optB88-vdW predicts that Ag (space group #225) has a cell volume V of 73.02 Å³ and a number of atoms in the cell of 4. PET-OMAD-S (machine-learned potential) predicts that Ga5P3Se3 (space group #25) has a cell volume V (Z = 1) of 242.0 Å³. DFT (r2SCAN) gives TlMgF3 (space group P63/mmc) a cell volume V of 421.8 Å³, a number of atoms in the cell of 30 and a volume per atom of 14.06 Å³. DFT (LDA) predicts that ZnAl2ZrN4 (space group #6) has a cell volume V of 92.59 Å³ and a number of atoms in the cell of 8. MACE-MPA-0 (machine-learned potential) predicts that AlTiSiN (space group #186) (remark: doubtful: it relaxed to a cell whose proportions differ from the given one's by over 8%) has a cell volume V (Z = 2) of 97.28 Å³. DFT (r2SCAN) predicts that Ba2Si (space group Pnma) has a cell volume V of 463.5 Å³ and a number of formula units Z of 4. DFT-PBE gives NbFeAl (space group Cm) a cell volume V (24 atoms) of 347.0 Å³. MACE-MPA-0 (machine-learned potential) gives RhCuAl2 (space group #225) a cell volume V of 212.8 Å³ and a number of atoms in the cell of 16. DFT (r2SCAN) gives Ti2TaMoCo12 (space group Fmm2) (remark: doubtful) a cell volume V of 761.3 Å³, a number of atoms in the cell of 64 and a volume per atom of 11.90 Å³. PET-OMat-S (machine-learned potential) predicts that MnZnF4 (space group P-1) (remark: not the ground state) has a cell volume V (Z = 4) of 306.4 Å³. DFT-PBEsol predicts that TiRuC (space group #31) has a cell volume V of 69.83 Å³ and a number of formula units Z of 2. DFT (r2SCAN) predicts that Mo6AlSi (space group #123) has a cell volume V (8 atoms) of 121.1 Å³ and a volume per atom of 15.13 Å³. r2SCAN+rVV10 predicts that FeB-type YNi has a cell volume V of 158.7 Å³ and a number of formula units Z of 4. DFT (r2SCAN) gives CaY(BO3)(CO3) (space group #13) a cell volume V of 733.2 Å³ and a number of formula units Z of 6. DFT (r2SCAN) gives VNiB2 (space group Pnma) a cell volume V (16 atoms) of 137.0 Å³. DFT (r2SCAN) predicts that HfTiO4 (space group #88) has a cell volume V of 252.9 Å³ and a number of atoms in the cell of 24. DFT (r2SCAN) gives CaMg3Nb5 (space group P4/nmm) a cell volume V of 1544 Å³ and a number of atoms in the cell of 72. rev-vdW-DF2 gives Sn2WMoSe8 (space group #156) a cell volume V of 273.5 Å³ and a number of formula units Z of 1. DFT (r2SCAN) predicts that Pt3PdSi2 (space group #38) has a cell volume V of 522.6 Å³ and a number of atoms in the cell of 36. DFT (r2SCAN) predicts that Mo11Si5 (space group I422) has a cell volume V of 469.4 Å³ and a number of atoms in the cell of 32. hybrid DFT (HSE06) gives Ba4PtAg (space group #12) a cell volume V of 602.1 Å³, a number of atoms in the cell of 12 and a volume per atom of 50.17 Å³. DFT-PBE predicts that GaBNP (space group P3m1) has a cell volume V (Z = 1) of 48.11 Å³ and a volume per atom of 12.03 Å³. DFT (LDA) gives Cs3KPb4O6 (space group R3) a cell volume V (hexagonal axes) of 1002 Å³ and a number of formula units Z of 3. DFT (r2SCAN) gives CaGeTe2O8 (space group #166) a cell volume V (hexagonal axes, Z = 3) of 508.5 Å³.